formula; symmetry; functional; result
calcium platinum nitride CaPtN; P42/mmc, No. 131; r2SCAN-L; unit cell volume (6 atoms) 101.7 Å³
LiBaPb3B3N6; R-3m, No. 166; PET-MAD-S 1.6 (machine-learned potential); "unit cell volume (hexagonal axes, Z = 3) 640.7 Å³; volume per atom 15.26 Å³"
LaCo2BGe; I4mm; PBEsol; "conventional cell volume 147.8 Å³; number of formula units Z 2"
wurtzite cadmium telluride; -; PET-OMat-S (machine-learned potential); "volume of the conventional unit cell (4 atoms) 145.5 Å³; volume per atom 36.37 Å³"
strontium calcium antimonide SrCa2Sb2; P-3m1, No. 164; r2SCAN+rVV10; unit-cell volume (5 atoms) 179.7 Å³
titanium copper silicide Ti2CuSi4; Cmcm, No. 63; PBEsol; "unit cell volume 381.1 Å³; number of formula units Z 4"
CsGeI3; R3m; SOGGA; cell volume (hexagonal axes, 15 atoms) 584.1 Å³
indium gallium aluminum oxide InGaAl2O6; R3, No. 146; PBE; volume of the conventional unit cell (hexagonal axes, 30 atoms) 303.8 Å³
W2SnSe4Te2; P3m1, No. 156; r2SCAN+rVV10; "unit cell volume 215.6 Å³; number of atoms in the cell 9"
Th3NpO4Se4; I4mm, No. 107; MACE-MPA-0 (machine-learned potential); volume of the conventional unit cell (24 atoms) 452.8 Å³
Pb2SbCl; P3m1, No. 156; PBEsol; cell volume V (Z = 1) 148.1 Å³
PrRhSi2; Cmcm; r2SCAN; unit cell volume (Z = 4) 301.9 Å³
LiNaTa2O6; Amm2; PBEsol; "unit-cell volume 245.9 Å³; number of formula units Z 2"
Hg2Ga(BC4N4)3(CN)4; P3m1, No. 156; HSE06+D3; "cell volume V 666.5 Å³; number of formula units Z 1; volume per atom 17.54 Å³"
barium iridium boride BaIr2B2; I4/mmm, No. 139; PBEsol; "unit-cell volume (Z = 2) 173.3 Å³; volume per atom 17.33 Å³"
Mg5Ni2O6(OH)2; I4/mmm, No. 139; r2SCAN+U+rVV10; "conventional cell volume 295.8 Å³; number of formula units Z 2"
rhombohedral molybdenum disulphide; -; PBE+D3(BJ); "unit cell volume (hexagonal axes, Z = 3) 154.5 Å³; volume per atom 17.17 Å³"
gold gallium oxide AuGaO2; P4mm, No. 99; vdW-DF-C09; unit cell volume (Z = 1) 54.32 Å³
SnSi11; Cm; PET-MAD-S 1.6 (machine-learned potential); "unit cell volume 509.4 Å³; number of atoms in the cell 24"
SrHfPd2Al intermetallic; I-4m2, No. 119; LAK; "unit cell volume 227.5 Å³; number of formula units Z 2"
BaMgPt2; I4/mcm; r2SCAN; cell volume V (Z = 4) 368.2 Å³
indium gallium sulfide InGaS; P-3m1, No. 164; r2SCAN+rVV10; unit-cell volume (6 atoms) 131.2 Å³
ordered BeSe0.8S0.2; I-4m2, No. 119; r2SCAN+rVV10; "conventional cell volume 329.8 Å³; number of atoms in the cell 20; volume per atom 16.49 Å³"
FeTa2O6; P-1; r2SCAN+U+rVV10; "volume of the unit cell 222.7 Å³; number of formula units Z 2"
Nb4VIr5 intermetallic; P4/mmm, No. 123; PBEsol; "unit cell volume 151.3 Å³; number of atoms in the cell 10"
K2Mg2SbBi; P4mm; vdW-DF; "volume of the conventional unit cell 206.9 Å³; number of formula units Z 1; volume per atom 34.49 Å³"
barium bismuth oxide Ba2Bi2O5; P21/c, No. 14; r2SCAN+rVV10; "unit cell volume 329.6 Å³; number of atoms in the cell 18; volume per atom 18.31 Å³"
ZnGeWO6; P312, No. 149; r2SCAN; volume of the conventional unit cell (9 atoms) 89.91 Å³
Pb8Sn2Se6TeS3; Pm, No. 6; PET-OMAD-S (machine-learned potential); "conventional cell volume 553.7 Å³; number of atoms in the cell 20"
Cd3Mg4S6Se; R3m, No. 160; r2SCAN; "volume of the unit cell (hexagonal axes) 1022 Å³; number of atoms in the cell 42"
tungsten vanadium selenide WVSe4; P-6m2, No. 187; PBE+D3(BJ); "unit cell volume 117.3 Å³; number of formula units Z 1"
CdSbBr; P21/m, No. 11; rev-vdW-DF2; conventional cell volume (Z = 2) 184.6 Å³